First-principles data

Crystal; Method; Remark; Result
Fm-3m Pt(100) on I4/mmm Sr2TiO4(001), fit 2; r2SCAN+rVV10; this method failed a lab check: work of separation; separation work 1.45 J/m^2
Pm-3m RuAl(100) on Pmmn Cu3Sn(001); r2SCAN+rVV10; -; "separation work 3.71 J/m^2; closest atomic contact across the interface 2.43 angstrom; contact potential difference V_CPD -0.04 eV"
cubic cobalt monosilicide (100) on a cubic titanium nitride (100) substrate; r2SCAN+rVV10; -; "separation work 2.64 J/m^2; closest atomic contact across the interface 1.98 angstrom; contact potential difference V_CPD 1.81 eV"
Pm-3m TmAu(110) on R-3m GaGeTe(0001); r2SCAN+rVV10; this method failed a lab check: work of separation; separation work 0.84 J/m^2